TaMo2 in Cmcm, orthorhombic | r²SCAN | modulus of elasticity in shear: 113 GPa | elastic modulus (E): 295 GPa | negative ratio of transverse to axial strain: 0.30 | mass per unit volume: 12.6 g/cm³ | incompressibility K: 252 GPa | universal anisotropic index: 0.29
Zr7O11N2 in P1 | r²SCAN | modulus of elasticity in shear: 94.7 GPa | elastic modulus (E): 246 GPa | negative ratio of transverse to axial strain: 0.30 | mass per unit volume: 5.96 g/cm³ | incompressibility K: 205 GPa | universal anisotropic index: 0.82
Sc3IrGa3Ge2 in P-62m, hexagonal | r²SCAN | modulus of elasticity in shear: 73.3 GPa | elastic modulus (E): 181 GPa | negative ratio of transverse to axial strain: 0.23 | mass per unit volume: 7.25 g/cm³ | incompressibility K: 113 GPa | universal anisotropic index: 0.15
manganese phosphorus trisulfide in R-3, rhombohedral | r²SCAN+rVV10 | modulus of elasticity in shear: 19.6 GPa | elastic modulus (E): 48.8 GPa | negative ratio of transverse to axial strain: 0.25 | mass per unit volume: 2.98 g/cm³ | incompressibility K: 25.3 GPa | universal anisotropic index: 4.3
C14H14MnN10 in P-1, triclinic | r²SCAN+rVV10 | modulus of elasticity in shear: 5.0 GPa | elastic modulus (E): 13.6 GPa | negative ratio of transverse to axial strain: 0.37 | mass per unit volume: 1.65 g/cm³ | incompressibility K: 15.9 GPa | universal anisotropic index: 2.3
La3Tl in Pm-3m, cubic | r²SCAN | modulus of elasticity in shear: 22.1 GPa | elastic modulus (E): 55.1 GPa | negative ratio of transverse to axial strain: 0.25 | mass per unit volume: 7.88 g/cm³ | incompressibility K: 36.5 GPa | universal anisotropic index: 0.14
MoCr4Ir in F-43m, cubic | r²SCAN | modulus of elasticity in shear: 102 GPa | elastic modulus (E): 270 GPa | negative ratio of transverse to axial strain: 0.32 | mass per unit volume: 11 g/cm³ | incompressibility K: 256 GPa | universal anisotropic index: 0.82
CaPd4Si3 in P4/mmm, tetragonal | r²SCAN | modulus of elasticity in shear: 42.2 GPa | elastic modulus (E): 115 GPa | negative ratio of transverse to axial strain: 0.36 | mass per unit volume: 6.92 g/cm³ | incompressibility K: 133 GPa | universal anisotropic index: 1.0